Calculations on the 4H polytype of SiC containing 10^19.1 Al dopant atoms/cm³ after 2100 °C growth in a 10^−1 bar hydrogen ambient with anion share 1 followed by annealing at 1200 °C with VASP (PBEsol with hybrid band edges) (remark: hydrogen from H2 or its compound with the anion, whichever gives it the lower chemical potential) yield a common logarithm of the number of holes per cubic centimeter of 16.72, an acceptor ionization energy E_A of 0.354 eV and a chemical-potential supersaturation of -0.911 eV.